Simulation summary

Crystal, Space group, System, Method, Remark, Result
Mg14NiVO16, #47, -, r2SCAN+U, -, formation energy -2.9 eV per atom
Ba3InCl3F6, #176, -, r²SCAN, -, bulk-to-shear modulus ratio 2.09; P-wave velocity VP 4.10 km/s; transverse sound velocity 2.21 km/s; average acoustic velocity 2.47 km/s; Debye temp. 269 K; glass limit of κ_lat 0.64 W/m-K
In2GaAlAs4, #160, -, PET-OMAD-S (machine-learned potential), -, frequency of the lowest Γ-point optical mode (negative values denote imaginary frequencies) 35.19 cm^-1
Y4BiTe3, Pm-3m, (100) surface, r2SCAN+rVV10, -, γ_surf 0.6 J/m^2
HfTaCo2, #63, -, r²SCAN, -, Curie temperature 440 K; magnetic transition temperature from mean-field theory (MFT) 523 K; θCW 523 K; spin wave (SW) bandwidth WSW 272 meV
Y2Fe9Al8, #166, -, r²SCAN, -, single-crystal elastic constant C11 261 GPa; single-crystal elastic constant C12 66.9 GPa; single-crystal elastic constant C13 38.1 GPa; single-crystal elastic constant C33 283 GPa; single-crystal elastic constant C44 65.3 GPa; single-crystal elastic constant C14 -3.0 GPa
"Si1−xGex (x = 0.90625)/Si1−xGex (x = 0.78125), pseudomorphic on Si0.75Ge0.25(001)", -, -, HSE06 with spin–orbit coupling, -, conduction band offset Ec(second layer) − Ec(first layer) -0.0564 eV; valence band offset Ev(first layer) − Ev(second layer) 0.133 eV; theoretical bandgap of the first layer 0.634 eV; theoretical bandgap of the second layer 0.710 eV
TiSi5C6, P3m1, -, PBEsol, -, formation energy -0.2 eV per atom
Gd2W2O9, #14, calculated at 300 K, r²SCAN, -, a-axis κph within one 100 nm crystallite 2.6 W/m-K; grain-interior phonon thermal conductivity parallel to b at 100 nm grain size 1.5 W/m-K; lattice thermal conductivity along the c axis within a single 100 nm grain 2.3 W/m-K
CH3O3, #14, -, r2SCAN+rVV10, -, distance to the convex hull 44 meV atom⁻¹; cohesive energy of the solid 4.41 eV per atom; crystal density 1.82 g/cm3
Rh6In2C, #225, -, r²SCAN, -, unscreened free-electron (Drude) plasma energy 4.44 eV; energy of the lowest-lying plasmon 21.70 eV; −Re(ε)/Im(ε) at a wavelength of 633 nm 0.24; percentage of solar radiation absorbed by an opaque slab 36 %; T_vis of a 10 nm film 19 %; mean imaginary dielectric constant ε₂ due to interband transitions at wavelengths of 800 to 2500 nm 42
MgGa2SiAs4, I-42m, holes, r2SCAN with spin–orbit coupling, -, thermopower at 300 K for a doping level of 1e+18 cm⁻³ 439 μV K⁻¹; thermopower at 300 K for a doping level of 1e+19 cm⁻³ 261 μV K⁻¹; thermopower at 300 K for a doping level of 1e+20 cm⁻³ 127 μV K⁻¹; thermopower at 300 K for a doping level of 1e+21 cm⁻³ 48 μV K⁻¹
Y4Zr3O12, #2, -, r²SCAN, -, crystal density 5.41 g/cm3; decomposition energy (negative if stable) -13 meV atom⁻¹; cohesive energy of the solid 7.39 eV per atom
Mo5Cr, Cmmm, -, r²SCAN, -, "free-carrier plasma frequency 5.30 eV; vF,rms 6.04 ×10⁵ m/s; λ × ρ0 11.6 ×10⁻¹⁶ Ω m²; minimum plasma frequency 4.16 eV; max. plasma freq. 5.84 eV; ρλ along the most favorable axis 9.36 ×10⁻¹⁶ Ω m²"
AgBO2, #9, "point defect N_O, site 4a: 0.08 0.04 0.29", r2SCAN with HSE06 band edges, further charges may be stable, zero-phonon energy for electron capture at a centre of charge 0 1.54 eV; relaxation energy for electron capture in charge state 0 0.61 eV; average phonon energy for electron capture in charge state 0 78 meV; classical nonradiative multiphonon (NMP) barrier for electron capture in charge state 0 0.36 eV; peak photon energy emitted if electron capture by the 0 charge state is radiative 0.93 eV; emission bandwidth at 300 K for electron capture by a center of charge 0 0.54 eV
Y2Ga8Al, #123, -, r²SCAN, -, density of states at the Fermi energy 0.35 per eV per atom
In0.5Al0.5P/In0.3125Al0.6875As on In0.5Al0.5P(001), -, -, HSE06 with spin–orbit coupling, -, valence band offset Ev(first layer) − Ev(second layer) -0.512 eV; theoretical bandgap of the first layer 2.191 eV; theoretical bandgap of the second layer 1.789 eV
Y3NiPt2Zn3, P-62m, -, r²SCAN, -, Vzz at the Zn nucleus 2.39 ×10²¹ V/m²; Zn-site field-gradient asymmetry parameter 0.18; Zn quadrupolar coupling constant CQ (absolute value) 7.06 MHz; highest nuclear quadrupole resonance frequency of zinc 2.11 MHz
CsBi4F13, #82, -, r2SCAN with spin–orbit coupling, -, valence-band spin-splitting energy 14 meV; conduction-electron spin splitting 11 meV
Cu7Pb, Fm-3m, -, r2SCAN-L, -, density of states within about 0.2 eV of the Fermi energy 0.295 states/eV per atom
MgHf2Ni9, #123, -, PET-OMat-S (machine-learned potential), -, formation energy -0.4 eV per atom
CdAlSbSe, #160, -, HSE06 with spin–orbit coupling, -, undoped Seebeck coefficient at 600 K in the density-of-states scattering model -804 μV K⁻¹; undoped Seebeck coefficient at 900 K in the density-of-states scattering model -571 μV K⁻¹
Te3Se, #123, -, r2SCAN+rVV10, -, unscreened free-electron (Drude) plasma energy 10.42 eV; smallest principal value of unscreened ħω_p 10.26 eV; energy of the lowest-lying plasmon 5.70 eV; −Re(ε)/Im(ε) at a wavelength of 633 nm 11; percentage of solar radiation absorbed by an opaque slab 3 %; T_vis of a 10 nm film 27 %
GaAsO4, C2221, -, HSE06, -, theoretical smallest valence-to-conduction band separation at the same k-point 5.44 eV; theoretical band-gap energy (incl. SOC) 5.44 eV
BaScAuTe3, Cmcm, "(110) surface, 12.5 Å film", HSE06, "doubtful: the cells may differ in a second way, such as a distortion that only some of them made, so their differences needn't come from the stated change", surface ionization potential (IP) 5.2 eV
Sc5Ir4Sn, #123, -, r²SCAN, -, partial DOS of Sc 3d states at EF per eV and Sc atom 0.21; partial DOS of Ir 5d states at EF per eV and Ir atom 0.11; partial DOS of Sn 5s states at EF per eV and Sn atom 0.037; partial DOS of Sn 5p states at EF per eV and Sn atom 0.23
Gd3Sc5O12, #230, -, r²SCAN, -, O quadrupolar coupling constant CQ (absolute value) 1.07 MHz; highest nuclear quadrupole resonance frequency of oxygen 0.301 MHz
MgHgS2, #166, -, DD-PBE0, -, theoretical Eg 2.6 eV
PtZnPb2O6, #146, "R3 configuration, 47% heteroatomic pairs", MACE-MPA-0 (machine-learned potential), -, mean atomic volume 15 Å3/atom
LaAuAl3(112) slab, #107, "Au-terminated, with LaAl2 beneath and, on the other side, Al-terminated, with LaAl2 beneath", r²SCAN, -, avg. surface energy γs 1.22 J/m^2; directionally averaged mean tensile surface stress f 1.0 N/m
Li2NiO3, #12, -, r2SCAN+U, -, mean atomic volume 8 Å3/atom
SrHf(BO3)2, #148, calculated at 300 K, r²SCAN, -, phonon thermal conductivity along the a axis 5.7 W/m-K; lattice thermal conductivity along the b axis 5.7 W/m-K; c-axis lattice thermal conductivity 3.5 W/m-K